According to r2SCAN, orthorhombic NpRuB4 (Pbam, orthorhombic) (remark: the magnetic order is undecided) has a maximum atomic magnetic moment μ_max of 3.09 Bohr magnetons, a saturation magnetization of 0.69 T and an unsigned degree of spin polarisation at E_F of 43 %.
At the r2SCAN level, cubic IrInSb (F-43m, cubic) shows a heat of formation of -0.27 eV atom⁻¹.
According to anisotropic Eliashberg theory in PBEsol, cubic TaH2 (Fm-3m, cubic) has a T_c obtained by solving the anisotropic Eliashberg equations of 5.1 K.
At the GFN1-xTB (tight binding) level, C (R-3m) (+1.2% biaxial strain in the (0001) plane) shows an E_strain of 11.14 meV/atom and a mean biaxial stress (tension positive) of 16.79 GPa.
According to HSE06, orthorhombic FeAlO2(OH)2 (Fdd2, orthorhombic) has a computed VBM–CBM gap of 3.62 eV.
According to rSCAN, orthorhombic AgGaAsCl (I212121, orthorhombic) has a computed VBM–CBM gap of 0.74 eV.
According to PBE, rhombohedral MgTiSe3 (R-3, rhombohedral) has a lowest optical phonon frequency at Γ (imaginary shown as negative) of 52.49 cm⁻¹.
At the PBE+D4 level, hcp Cd (at 4 GPa) shows a lowest optical phonon frequency at Γ (imaginary shown as negative) of 50.42 cm⁻¹.
At the r2SCAN, of the electrons alone, at long wavelengths level, orthorhombic KLiPdSb2 (Cmcm, orthorhombic) shows a refractive index anisotropy (Δn) of 0.767 and an optical refractive index of 4.696.
According to LDA, a freestanding sheet of InTe (two layers, parallel, Te over a hollow) has a bilayer binding energy of 0.225 J/m^2.
According to r2SCAN, MgClF (P4/nmm) has a static dielectric constant ε_0 of 26.7.
According to PBEsol, BaRh2 (Fd-3m) (on the lattice of BaPt2) has an electronic density of states near the Fermi level (within about 0.2 eV) of 1.419 states/eV per atom.